YAgZrS4 [Imma]
functional: r2SCAN + spin-orbit coupling
valence spin splitting: 0.00 meV
valence spin splitting coefficient α: 0.00 eV Å
conduction spin splitting: 0.00 meV
conduction spin splitting coefficient α: 0.00 eV Å

skutterudite iridium triphosphide
functional: r2SCAN + spin-orbit coupling
valence spin splitting: 0.00 meV
valence spin splitting coefficient α: 0.00 eV Å
conduction spin splitting: 0.00 meV
conduction spin splitting coefficient α: 0.00 eV Å

K3Nb3Si2O13 [P-62c]
functional: r2SCAN + spin-orbit coupling
valence spin splitting: 0.00 meV
conduction spin splitting: 0.00 meV

La3AuGeSe7 [P6_3]
functional: r2SCAN + spin-orbit coupling
valence spin splitting: 110 meV
valence spin splitting coefficient α: 0.69 eV Å
conduction spin splitting: 8 meV

RbTlCeCl6 [P-31c]
functional: r2SCAN + spin-orbit coupling
valence spin splitting: 0.00 meV
valence spin splitting coefficient α: 0.00 eV Å
conduction spin splitting: 0.00 meV
conduction spin splitting coefficient α: 0.00 eV Å

C16H16N2S2 [P-1]
functional: r2SCAN + spin-orbit coupling
valence spin splitting: 0.00 meV
valence spin splitting coefficient α: 0.00 eV Å
conduction spin splitting: 0.00 meV
conduction spin splitting coefficient α: 0.00 eV Å

K2Cu2PdBr6 [C2/m]
functional: r2SCAN + spin-orbit coupling
valence spin splitting: 0.00 meV
valence spin splitting coefficient α: 0.00 eV Å
conduction spin splitting: 0.00 meV
conduction spin splitting coefficient α: 0.00 eV Å

K2TiSb2S6 [C2/m]
functional: r2SCAN + spin-orbit coupling
valence spin splitting: 0.00 meV
valence spin splitting coefficient α: 0.00 eV Å
conduction spin splitting: 0.00 meV
conduction spin splitting coefficient α: 0.00 eV Å